DFT results

monoclinic V<sub>3</sub>Si<sub>2</sub>O<sub>8</sub> (space group P2<sub>1</sub>/c) by HSE06 hybrid DFT -> net magnetic moment 0.00 μB per formula unit
rhombohedral RhTe<sub>6</sub>Cl<sub>3</sub> (space group R-3c) by r2SCAN+D4 -> magnetic moment 0.00 μB per formula unit
Pd4AuBi (space group P4/mmm) by r2SCAN meta-GGA -> net moment 0.00 μB/formula unit
Lu5IrPb2 (space group Ima2) by r2SCAN meta-GGA -> magnetic moment per formula unit 0.00 μB
In3SnO6 (space group R-3) by HSE06 hybrid DFT -> total magnetic moment 0.00 μB/formula unit
trigonal Mg<sub>5</sub>O<sub>4</sub>F<sub>2</sub> (space group P-3m1) by vdW-DF3-opt2 -> net moment 0.00 μB/formula unit
trigonal WAlBiO<sub>6</sub> (space group P312) by HSE06 hybrid DFT -> total spin moment 0.00 μB/formula unit
Na2NiIO6 (space group P21/c) by r2SCAN+U -> net magnetic moment 1.0 μB per formula unit
monoclinic AlO<sub>3</sub>H<sub>3</sub> (space group Cc) by r2SCAN+rVV10 -> magnetic moment 0.00 μB/formula unit
tetragonal Co<sub>4</sub>HfMg<sub>2</sub>B<sub>4</sub> (space group I4/mmm) by r2SCAN meta-GGA -> total magnetic moment per formula unit 0.00 μB
TlBaSe2 (space group I-42m) by r2SCAN+rVV10 -> magnetic moment 0.00 μB/formula unit
orthorhombic NiInO<sub>3</sub> (space group Pnma) by DFT (PBEsol) (remark: doubtful: two programs disagree under PBEsol) -> net magnetic moment 0.69 μB per formula unit